First-principles data

SrCaF4 (space group R-3m), holes; r2SCAN + SOC; Seebeck coefficient at 900 K and a carrier concentration of 1e+18 cm⁻³: 886 μV K⁻¹; Seebeck coefficient at 900 K and a carrier concentration of 1e+19 cm⁻³: 688 μV K⁻¹; Seebeck coefficient at 900 K and a carrier concentration of 1e+20 cm⁻³: 490 μV K⁻¹; Seebeck coefficient at 900 K and a carrier concentration of 1e+21 cm⁻³: 292 μV K⁻¹
WMg₂O₅ (space group Cmcm), free holes; HSE06 + SOC; Seebeck coefficient at 900 K and a carrier concentration of 1e+18 cm⁻³: 759 μV K⁻¹; Seebeck coefficient at 900 K and a carrier concentration of 1e+19 cm⁻³: 561 μV K⁻¹; Seebeck coefficient at 900 K and a carrier concentration of 1e+20 cm⁻³: 364 μV K⁻¹; Seebeck coefficient at 900 K and a carrier concentration of 1e+21 cm⁻³: 182 μV K⁻¹
CdAl4Sb4S (space group R3m), electrons; r2SCAN + SOC (remark: The undoped crystal's own electrons and holes change the coefficient by 10 μV/K or more up to 10¹⁸ per cm³ at 900 K, and the second set's often at heavier doping and lower temperature too. Those values hang on the gap, and on giving electrons and holes the same relaxation time. r2SCAN usually makes a gap too narrow. HSE06 gives these bands a gap of 1.14 eV); Seebeck coefficient at 900 K and a carrier concentration of 1e+18 cm⁻³: -434 μV K⁻¹; Seebeck coefficient at 900 K and a carrier concentration of 1e+19 cm⁻³: -256 μV K⁻¹; Seebeck coefficient at 900 K and a carrier concentration of 1e+20 cm⁻³: -117 μV K⁻¹
CuPt2S4 (space group P2/m), holes; HSE06 + SOC; Seebeck coefficient at 900 K and a carrier concentration of 1e+18 cm⁻³: 595 μV K⁻¹; Seebeck coefficient at 900 K and a carrier concentration of 1e+19 cm⁻³: 532 μV K⁻¹; Seebeck coefficient at 900 K and a carrier concentration of 1e+20 cm⁻³: 336 μV K⁻¹; Seebeck coefficient at 900 K and a carrier concentration of 1e+21 cm⁻³: 136 μV K⁻¹
GeS (space group P4/nmm), free holes; HSE06 + SOC; Seebeck coefficient at 900 K and a carrier concentration of 1e+18 cm⁻³: 620 μV K⁻¹; Seebeck coefficient at 900 K and a carrier concentration of 1e+19 cm⁻³: 433 μV K⁻¹; Seebeck coefficient at 900 K and a carrier concentration of 1e+20 cm⁻³: 252 μV K⁻¹; Seebeck coefficient at 900 K and a carrier concentration of 1e+21 cm⁻³: 113 μV K⁻¹
brannerite-type V₂ZnO₆ (space group C2/m), free holes; r2SCAN + SOC; Seebeck coefficient at 900 K and a carrier concentration of 1e+18 cm⁻³: 768 μV K⁻¹; Seebeck coefficient at 900 K and a carrier concentration of 1e+19 cm⁻³: 570 μV K⁻¹; Seebeck coefficient at 900 K and a carrier concentration of 1e+20 cm⁻³: 372 μV K⁻¹; Seebeck coefficient at 900 K and a carrier concentration of 1e+21 cm⁻³: 183 μV K⁻¹
ordered AlSb₀.₅P₀.₅ (space group P4̄m2), free holes; HSE06 + SOC; Seebeck coefficient at 900 K and a carrier concentration of 1e+18 cm⁻³: 617 μV K⁻¹; Seebeck coefficient at 900 K and a carrier concentration of 1e+19 cm⁻³: 429 μV K⁻¹; Seebeck coefficient at 900 K and a carrier concentration of 1e+20 cm⁻³: 258 μV K⁻¹; Seebeck coefficient at 900 K and a carrier concentration of 1e+21 cm⁻³: 135 μV K⁻¹
ZnK₄P₂ (space group R3̄m), free holes; r2SCAN + SOC (remark: The undoped crystal's own electrons and holes change the coefficient by 10 μV/K or more up to 10¹⁸ per cm³ at 900 K, and the second set's often at heavier doping and lower temperature too. Those values hang on the gap, and on giving electrons and holes the same relaxation time. r2SCAN usually makes a gap too narrow. HSE06 gives these bands a gap of 1.69 eV); Seebeck coefficient at 900 K and a carrier concentration of 1e+18 cm⁻³: 762 μV K⁻¹; Seebeck coefficient at 900 K and a carrier concentration of 1e+19 cm⁻³: 622 μV K⁻¹; Seebeck coefficient at 900 K and a carrier concentration of 1e+20 cm⁻³: 424 μV K⁻¹; Seebeck coefficient at 900 K and a carrier concentration of 1e+21 cm⁻³: 223 μV K⁻¹
wurtz-stannite CdLi₂SiS₄, free holes; HSE06 + SOC; Seebeck coefficient at 900 K and a carrier concentration of 1e+18 cm⁻³: 752 μV K⁻¹; Seebeck coefficient at 900 K and a carrier concentration of 1e+19 cm⁻³: 554 μV K⁻¹; Seebeck coefficient at 900 K and a carrier concentration of 1e+20 cm⁻³: 357 μV K⁻¹; Seebeck coefficient at 900 K and a carrier concentration of 1e+21 cm⁻³: 168 μV K⁻¹
PbCuSm (space group P6₃mc), free holes; r2SCAN + SOC (remark: The undoped crystal's own electrons and holes change the coefficient by 10 μV/K or more up to 10²⁰ per cm³ at 300 K, up to 10²⁰ at 600 K and up to 10²¹ at 900 K, and the second set's often at heavier doping and lower temperature too. Those values, of which some even have their sign reversed, hang on the overlap, and on giving electrons and holes the same relaxation time. r2SCAN can close a real gap. In the DFT code and without spin-orbit coupling, HSE06 gives these bands no gap); Seebeck coefficient at 900 K and a carrier concentration of 1e+18 cm⁻³: -36 μV K⁻¹; Seebeck coefficient at 900 K and a carrier concentration of 1e+19 cm⁻³: -35 μV K⁻¹; Seebeck coefficient at 900 K and a carrier concentration of 1e+20 cm⁻³: -31 μV K⁻¹; Seebeck coefficient at 900 K and a carrier concentration of 1e+21 cm⁻³: 22 μV K⁻¹
NH₄LaS₂O₈ (space group P2₁/m), electrons in the conduction band; HSE06 + SOC; Seebeck coefficient at 900 K and a carrier concentration of 1e+18 cm⁻³: -808 μV K⁻¹; Seebeck coefficient at 900 K and a carrier concentration of 1e+19 cm⁻³: -609 μV K⁻¹; Seebeck coefficient at 900 K and a carrier concentration of 1e+20 cm⁻³: -411 μV K⁻¹
SrLiAs (space group Pnma), electrons in the conduction band; HSE06 + SOC; Seebeck coefficient at 900 K and a carrier concentration of 1e+18 cm⁻³: -656 μV K⁻¹; Seebeck coefficient at 900 K and a carrier concentration of 1e+19 cm⁻³: -459 μV K⁻¹; Seebeck coefficient at 900 K and a carrier concentration of 1e+20 cm⁻³: -272 μV K⁻¹; Seebeck coefficient at 900 K and a carrier concentration of 1e+21 cm⁻³: -119 μV K⁻¹